First-principles data

SrYNpO6 in P-31c by DFT (r2SCAN) -> avg. Bader vol. (Sr) 18.2 Å³, avg. Bader vol. (Y) 13.0 Å³, avg. Bader vol. (Np) 13.4 Å³, avg. Bader vol. (O) 16.8 Å³
Na₂GeTeO₆ in P-31c by DFT (r2SCAN) -> shear modulus 49.3 GPa, Young modulus 126 GPa, negative ratio of transverse to axial strain 0.28, density ρ 4.75 g/cm³, bulk modulus under hydrostatic loading 84.7 GPa, universal anisotropy index A^U 1.6